DFT results

| compound | symmetry | system | theory | share of the lattice thermal conductivity that is tunnelling between modes at 300 K by the Boltzmann equation in a learned potential [%] | share of the heat-carrying phonons' scattering that is by four-phonon collisions at 300 K by the Boltzmann equation in a learned potential [%] | free path beyond which half of the heat is carried at 300 K by the Boltzmann equation in a learned potential [nm] | lattice thermal conductivity along a at 300 K by the Boltzmann equation in a learned potential [W/(m K)] | lattice thermal conductivity along b at 300 K by the Boltzmann equation in a learned potential [W/(m K)] | lattice thermal conductivity along c at 300 K by the Boltzmann equation in a learned potential [W/(m K)] | measured |
|---|---|---|---|---|---|---|---|---|---|---|
| LiGa2SnSb | R3m | temperature: 300 | Boltzmann equation in PET-MAD, on a structure that the potential relaxed and DFT didn't | 0.76 | 13.1 | 68.8 | 9.56 | 9.56 | 7.38 | - |
| KAgAl2O4 | P-3m1 | temperature: 300 | Boltzmann equation in PET-MAD, on a structure that the potential relaxed and DFT didn't | 1.34 | 5.9 | 26.0 | 26.47 | 26.47 | 10.61 | - |
| CsSb (cesium monoantimonide) | P2_12_12_1 | temperature: 300 | Boltzmann equation in PET-MAD, on a structure that the potential relaxed and DFT didn't | 28.00 | 15.0 | 5.8 | 0.17 | 0.37 | 0.22 | - |
| GeTe | P63mc | temperature: 300 | Boltzmann equation in PET-MAD, on a structure that the potential relaxed and DFT didn't | 1.50 | 13.6 | 34.3 | 5.42 | 5.42 | 0.42 | GeTe (R3m): thermal conductivity = 7 W/(m K) (300 K) |